First-principles data

SnSi4C (space group P3m1, no. 156), (0001) in-plane biaxial strain of +1.6% | MACE-MPA-0 (machine-learned potential) (remark: doubtful: it relaxed to a cell whose proportions differ from the given one's by over 8%) | strain energy: 1.367 meV atom⁻¹ | mean in-plane stress σ_∥ (positive = tensile): 0.804 GPa
K8SeS3 (space group Pm-3m, no. 221) | r2SCAN (remark: doubtful: it includes the strain energy of another functional's geometry) | formation energy from the elements: -1.28 eV atom⁻¹
PbSc3C (space group Pm-3m, no. 221) | LDA | wavenumber of the lowest-lying optical phonon at the Brillouin zone centre (negative if imaginary): 129.0 cm⁻¹
Zn4Ge3Mo3O16 (space group Pmn2_1, no. 31) | r2SCANh | magnetic moment: 0.00 Bohr magnetons per atom